{"formula": "La2CuAu3Ga4", "sg": "P-4m2", "xc": "r2SCAN", "colour CIELAB (L*)": 79, "colour CIELAB (a*)": -1, "colour CIELAB (b*)": 8, "colour CIELAB (C*)": 8}
{"formula": "YMgAg", "sg": "Pnma", "xc": "r2SCAN", "colour CIELAB (L*)": 84, "colour CIELAB (a*)": 1, "colour CIELAB (b*)": 11, "colour CIELAB (C*)": 11}
{"formula": "YPd6Au5", "sg": "Cmmm", "xc": "r2SCAN", "colour CIELAB (L*)": 78, "colour CIELAB (a*)": 2, "colour CIELAB (b*)": 1, "colour CIELAB (C*)": 2}
{"formula": "La2Pt3Ge", "sg": "Pmm2", "xc": "r2SCAN", "colour CIELAB (L*)": 75, "colour CIELAB (a*)": 1, "colour CIELAB (b*)": 5, "colour CIELAB (C*)": 6}
{"formula": "La2Ir4AlSi3", "sg": "P-4m2", "xc": "r2SCAN", "colour CIELAB (L*)": 74, "colour CIELAB (a*)": 1, "colour CIELAB (b*)": 2, "colour CIELAB (C*)": 2}
{"formula": "MgPd5As", "sg": "P4/mmm", "xc": "r2SCAN", "colour CIELAB (L*)": 82, "colour CIELAB (a*)": 2, "colour CIELAB (b*)": 3, "colour CIELAB (C*)": 4}
{"formula": "Ti2Pd9Zn", "sg": "P4/mmm", "xc": "r2SCAN", "colour CIELAB (L*)": 84, "colour CIELAB (a*)": 4, "colour CIELAB (b*)": 1, "colour CIELAB (C*)": 4}
{"formula": "TiNiIrZn", "sg": "F-43m", "xc": "r2SCAN", "colour CIELAB (L*)": 75, "colour CIELAB (a*)": 0.00, "colour CIELAB (b*)": -1, "colour CIELAB (C*)": 1}
{"formula": "Hf4CN3", "sg": "Pm-3m", "xc": "r2SCAN", "colour CIELAB (L*)": 92, "colour CIELAB (a*)": -10, "colour CIELAB (b*)": 33, "colour CIELAB (C*)": 35}
{"formula": "Ca2Ir2ZnGe3", "sg": "Cm", "xc": "r2SCAN", "colour CIELAB (L*)": 76, "colour CIELAB (a*)": 4, "colour CIELAB (b*)": 10, "colour CIELAB (C*)": 11}
{"formula": "Pr2BiO2", "sg": "I4/mmm", "xc": "r2SCAN", "colour CIELAB (L*)": 50, "colour CIELAB (a*)": 43, "colour CIELAB (b*)": 0.00, "colour CIELAB (C*)": 43}
{"formula": "Ba4CrNb3O12", "sg": "Im-3m", "xc": "r²SCAN+U", "colour CIELAB (L*)": 38, "colour CIELAB (a*)": -2, "colour CIELAB (b*)": -13, "colour CIELAB (C*)": 13}
{"formula": "Hf3NiIr2GaAl2", "sg": "Amm2", "xc": "r2SCAN", "colour CIELAB (L*)": 75, "colour CIELAB (a*)": 4, "colour CIELAB (b*)": -1, "colour CIELAB (C*)": 4}
{"formula": "Pd2Pt", "sg": "I4/mmm", "xc": "r2SCAN", "colour CIELAB (L*)": 88, "colour CIELAB (a*)": 1, "colour CIELAB (b*)": 3, "colour CIELAB (C*)": 4}
{"formula": "Sr2Pt2Au", "sg": "Immm", "xc": "r2SCAN", "colour CIELAB (L*)": 72, "colour CIELAB (a*)": 1, "colour CIELAB (b*)": 7, "colour CIELAB (C*)": 7}
{"formula": "LaRhGeSi", "sg": "P21/m", "xc": "r2SCAN", "colour CIELAB (L*)": 73, "colour CIELAB (a*)": -1, "colour CIELAB (b*)": 1, "colour CIELAB (C*)": 1}